Computed values

## ScZrPd6 (I4mm)
r2SCAN meta-GGA results
phonon-limited resistivity at 300 K along the most conductive direction (r2SCAN, with any spin-orbit correction): 12.66 μΩ-cm

## BeB7P8 (F-43m), spin-orbit: if heavy
r2SCAN meta-GGA results
phonon-limited resistivity at 300 K along the most conductive direction (r2SCAN, with any spin-orbit correction): 29.14 μΩ-cm
resistivity anisotropy ρ_max/ρ_min (r2SCAN, with any spin-orbit correction): 1.00
electrical resistivity due to phonon scattering at 77 K in the Ziman approximation, using r2SCAN with any correction for spin-orbit interaction: 1.66 μΩ-cm
temperature coefficient of the phonon-limited resistivity at 300 K (r2SCAN, with any spin-orbit correction): 0.563 % per K
τ_Drude (300 K, r2SCAN, SOC-corrected where applicable): 13.2 fs
ωp (r2SCAN + SOC correction, if any): 3.57 eV

## Sc3SiSe2 (C2/c)
r2SCAN meta-GGA results
phonon-limited resistivity at 300 K along the most conductive direction (r2SCAN, with any spin-orbit correction): 18.49 μΩ-cm